r²SCAN, harmonic gives half-Heusler CoSbTi (space group No. 216) (element: Sb) a ratio of the lowest phonon gap's upper edge to its lower (1 if there is no gap) by r2SCAN of 1.12, a zero-point energy by r2SCAN of 39.2 meV per atom, a vibrational entropy at 298 K by r2SCAN of 81.9 J/(mol K), a harmonic heat capacity at 298 K by r2SCAN of 68.1 J/(mol K), a mean frequency of Sb's vibrations by r2SCAN of 164 cm⁻¹ and a root-mean-square displacement of Sb along one axis at 298 K by r2SCAN of 0.061 Å.

r²SCAN, harmonic predicts that LiO₂Sc (space group No. 141) has a ratio of the lowest phonon gap's upper edge to its lower (1 if there is no gap) by r2SCAN of 1, a zero-point energy by r2SCAN of 67.6 meV per atom and a vibrational entropy at 298 K by r2SCAN of 66.8 J/(mol K).

r²SCAN+rVV10, harmonic predicts that NaScTe₂ (space group No. 166) has a ratio of the lowest phonon gap's upper edge to its lower (1 if there is no gap) by r2SCAN of 1, a zero-point energy by r2SCAN of 23.7 meV per atom and a vibrational entropy at 298 K by r2SCAN of 160.0 J/(mol K).

r²SCAN, harmonic gives NbTc (space group No. 221) a ratio of the lowest phonon gap's upper edge to its lower (1 if there is no gap) by r2SCAN of 1, a zero-point energy by r2SCAN of 36.3 meV per atom and a vibrational entropy at 298 K by r2SCAN of 56.2 J/(mol K).

r²SCAN+rVV10, harmonic predicts that tetragonal BiIO has a ratio of the lowest phonon gap's upper edge to its lower (1 if there is no gap) by r2SCAN of 1.49, a zero-point energy by r2SCAN of 32.3 meV per atom and a vibrational entropy at 298 K by r2SCAN of 114.3 J/(mol K).

harmonic phonons (r²SCAN, with PBEsol's Born charges) predicts that CuF₆Ga (space group No. 148) has a ratio of the lowest phonon gap's upper edge to its lower (1 if there is no gap) by r2SCAN of 1.08, a top of the phonon spectrum by r2SCAN of 637 cm⁻¹, a lowest optical phonon at Γ (negative if imaginary) by r2SCAN of 162 cm⁻¹ and a harmonic heat capacity at 298 K by r2SCAN of 161.6 J/(mol K).

r²SCAN+D4, harmonic predicts that AsClTe (space group No. 186) has a ratio of the lowest phonon gap's upper edge to its lower (1 if there is no gap) by r2SCAN of 1, a zero-point energy by r2SCAN of 22.8 meV per atom, a vibrational entropy at 298 K by r2SCAN of 123.6 J/(mol K) and a harmonic heat capacity at 298 K by r2SCAN of 72.3 J/(mol K).

r²SCAN, harmonic gives CLa₃Sn (space group No. 221) a ratio of the lowest phonon gap's upper edge to its lower (1 if there is no gap) by r2SCAN of 1.13, a zero-point energy by r2SCAN of 23.5 meV per atom and a vibrational entropy at 298 K by r2SCAN of 216.5 J/(mol K).

r²SCAN, harmonic gives MoO₆Ra₂Sr (space group No. 87) a ratio of the lowest phonon gap's upper edge to its lower (1 if there is no gap) by r2SCAN of 1.33, a zero-point energy by r2SCAN of 49.9 meV per atom and a vibrational entropy at 298 K by r2SCAN of 289 J/(mol K).

r²SCAN+rVV10, harmonic gives BeGe₂N₄Zn (space group No. 7) (element: Ge) a ratio of the lowest phonon gap's upper edge to its lower (1 if there is no gap) by r2SCAN of 1.37, a zero-point energy by r2SCAN of 88.9 meV per atom, a vibrational entropy at 298 K by r2SCAN of 107.2 J/(mol K), a mean frequency of Ge's vibrations by r2SCAN of 287 cm⁻¹ and a mean force constant of Ge by r2SCAN of 464 N/m.

r²SCAN+rVV10, harmonic gives HfSiTe (space group No. 129) a ratio of the lowest phonon gap's upper edge to its lower (1 if there is no gap) by r2SCAN of 1.11, a zero-point energy by r2SCAN of 33.4 meV per atom and a vibrational entropy at 298 K by r2SCAN of 98.1 J/(mol K).

r²SCAN, harmonic predicts that GeHfIr (space group No. 62) (element: Ge) has a ratio of the lowest phonon gap's upper edge to its lower (1 if there is no gap) by r2SCAN of 1.28, a zero-point energy by r2SCAN of 27.3 meV per atom, a vibrational entropy at 298 K by r2SCAN of 111.6 J/(mol K), a mean frequency of Ge's vibrations by r2SCAN of 215 cm⁻¹, a mean force constant of Ge by r2SCAN of 213 N/m and a root-mean-square displacement of Ge along one axis at 0 K by r2SCAN of 0.0362 Å.

r²SCAN+D4, harmonic predicts that Bi₂O₂S (space group No. 58) (element: O) has a ratio of the lowest phonon gap's upper edge to its lower (1 if there is no gap) by r2SCAN of 1, a zero-point energy by r2SCAN of 40.5 meV per atom, a vibrational entropy at 298 K by r2SCAN of 162.5 J/(mol K), a harmonic heat capacity at 298 K by r2SCAN of 110.5 J/(mol K) and a mean frequency of O's vibrations by r2SCAN of 375 cm⁻¹.

r²SCAN, harmonic predicts that Sr2AlSbO6 (space group I4/m) (element: Sb) has a ratio of the lowest phonon gap's upper edge to its lower (1 if there is no gap) by r2SCAN of 1.02, a zero-point energy by r2SCAN of 64.8 meV per atom, a vibrational entropy at 298 K by r2SCAN of 200 J/(mol K), a mean frequency of Sb's vibrations by r2SCAN of 262 cm⁻¹ and a mean force constant of Sb by r2SCAN of 650 N/m.